Calculated properties

- thallium silver oxide TlAgO2 (space group R-3m, no. 166): DFT-HSE06 computed band-gap energy 0.29 eV
- Ag3CrF7 (space group Cmmm): DFT-r2SCAN mean Cr spin magnetic moment including the spin polarization it induces 2 Bohr magnetons
- AuSc4C2Sb (space group P-6m2, no. 187): DFT-r2SCAN (remark: metallic, and in good metals electrons carry most of the heat) ratio of bulk modulus to shear modulus 1.96, longitudinal sound velocity 5.42 km s⁻¹, transverse elastic wave velocity vt 2.99 km s⁻¹, mean sound velocity vm 3.33 km s⁻¹, Debye temperature TD 383 K, glass limit of κ_lat 0.94 W/mK
- strontium niobium nitride Sr2NbN3 (space group C2/c, no. 15), substitutional La on the Sr site, 8f lattice site located at 0.23, 0.12, 0.42: r2SCAN with HSE06 band edges unpaired-spin count for q = +1 0.00, unpaired-spin count for q = 0 1, unpaired-spin count for q = -1 0.00
- CrN (100) on top of InGaP2 (100) [zincblende (110)]: r2SCAN+rVV10 interface separation energy 0.91 J/m2, shortest film–substrate distance 2.44 Å, interface dipole Δ -0.77 eV
- strontium iron platinum oxide Sr2FePtO6 (space group P2_1/c, no. 14): r2SCAN+U average phonon frequency 298 cm⁻¹, Debye temperature ΘD based on the mean phonon frequency ⟨ω⟩ 571 K, largest frequency gap in the phonon band structure 131 cm⁻¹, vibrational energy at 0 K 55.3 meV per atom, cv at 298 K 0.392 kJ/(kg K)
- V-Zn compound VZn6 (space group Fm-3m, no. 225), (311) slab: r2SCAN+rVV10 electron work function 4.10 eV
- moganite (SiO2) (space group C2/c): DFT-r2SCAN C11 85.5 GPa, C12 6.8 GPa, C13 4.9 GPa, C22 62.0 GPa, C23 -8.6 GPa, C33 89.1 GPa